compound & space group & functional & remark & result \\
\hline
tetragonal VPt$_{7}$ & #139 & r2SCAN & - & unit cell volume (Z = 2) 240.3 Å³ \\
monoclinic Cd$_{3}$GeSe$_{2}$F$_{6}$ & #12 & r2SCAN & - & volume of the unit cell (Z = 2) 411.8 Å³ \\
cubic LiWRu$_{2}$ & #225 & PBEsol & - & cell volume (16 atoms) 213.9 Å³; volume per atom 13.37 Å³ \\
tetragonal AgBi & #123 & vdW-DF2 & - & volume of the unit cell 56.25 Å³; number of formula units Z 1 \\
cubic HfNi$_{4}$Sn & #216 & r2SCAN & - & cell volume V 320.2 Å³; number of formula units Z 4 \\
trigonal Fe$_{7}$SnAl$_{4}$ & #164 & HSE06 & doubtful & unit cell volume (12 atoms) 164.5 Å³ \\
trigonal ScInN & #156 & r2SCAN & - & conventional cell volume 100.7 Å³; number of atoms in the cell 6 \\
CuB2O4 & C2/c, #15 & HSE06 & not the ground state & volume of the unit cell 225.6 Å³; number of formula units Z 4 \\